## Ta$_{2}$Cr$_{2}$C$_{3}$ [#166]
GGA-PBEsol results
net moment per formula unit: 0.00 μB

## MnCo$_{5}$Pt$_{2}$ [#139]
WC results
remark: another spin order may be lower
net moment per formula unit: 12.48 μB

## HfZr$_{3}$N$_{4}$ [#166]
GGA-PBEsol results
net moment per formula unit: 0.00 μB

## V$_{3}$Ru$_{3}$Rh$_{2}$ [#47]
r²SCAN results
net moment per formula unit: 0.75 μB

## Nd$_{2}$ReO$_{5}$ [#87]
r²SCAN results
remark: 4f moments left out
net moment per formula unit: 0.00 μB

## Hf$_{2}$CS$_{2}$ [#166]
r²SCAN results
net moment per formula unit: 0.00 μB

## Ba$_{2}$FeTaO$_{6}$ [#225]
GGA-PBE results
remark: other calculations of this phase find no net moment
net moment per formula unit: 5.01 μB

## MgZr$_{3}$O [#63]
r²SCAN results
net moment per formula unit: 0.00 μB

## Co$_{2}$FeSe$_{4}$ [#12]
r²SCAN results
net moment per formula unit: 0.00 μB

## Ho$_{2}$AlSi$_{2}$ [#71]
r²SCAN results
remark: 4f moments left out
net moment per formula unit: 0.00 μB

## RePt$_{2}$ [#71]
r²SCAN results
net moment per formula unit: 0.00 μB

## NiBF$_{6}$ [#1]
r²SCAN+U results
remark: the magnetic order is undecided
net moment per formula unit: 1.00 μB

## FeGe8As7Te20 [Cm]
r²SCAN+rVV10 results
net moment per formula unit: 0.00 μB

## C14 FeBe$_{2}$
r²SCAN results
net moment per formula unit: 2.12 μB

## BaMn$_{3}$S$_{4}$ [#13]
r²SCAN results
net moment per formula unit: 0.00 μB

## Er$_{2}$FeGe$_{4}$ [#38]
r²SCAN+rVV10 results
remark: 4f moments left out
net moment per formula unit: 0.00 μB

## Ba$_{2}$HfPoO$_{6}$ [#148]
HSE results
net moment per formula unit: 0.00 μB

## TiLi [#221]
GGA-PBEsol results
net moment per formula unit: 0.28 μB

## H2Xe [I4/mmm]
r²SCAN+rVV10 results
net moment per formula unit: 0.00 μB

## NiFe$_{3}$O$_{5}$F [#4]
r²SCAN+U results
net moment per formula unit: 0.00 μB

## MnNiS2 [R-3m]
DFT-LDA results
net moment per formula unit: 3.00 μB

## Mn$_{2}$ZnPo$_{4}$ [#227]
r²SCAN results
net moment per formula unit: 8.02 μB

## ThHfTiO$_{6}$ [#8]
r²SCAN results
net moment per formula unit: 0.00 μB

## MgSnTeO$_{6}$ [#149]
r²SCAN results
net moment per formula unit: 0.00 μB